Calculated properties

1. ordered CdTe0.5Se0.5 [No. 122], conduction electrons: HSE06 with spin–orbit coupling thermoelectric power at 300 K and a carrier density of 1e+18 cm⁻³ -209 uV/K, thermoelectric power at 300 K and a carrier density of 1e+19 cm⁻³ -69 uV/K
2. ordered Mg0.8Zn0.2Se [No. 160], conduction electrons: HSE06 with spin–orbit coupling thermoelectric power at 300 K and a carrier density of 1e+18 cm⁻³ -288 uV/K, thermoelectric power at 300 K and a carrier density of 1e+19 cm⁻³ -117 uV/K, thermoelectric power at 300 K and a carrier density of 1e+20 cm⁻³ -29 uV/K
3. HfSiTe [P4/nmm], holes: HSE06 with spin–orbit coupling thermoelectric power at 300 K and a carrier density of 1e+20 cm⁻³ -2 uV/K, thermoelectric power at 300 K and a carrier density of 1e+21 cm⁻³ -7 uV/K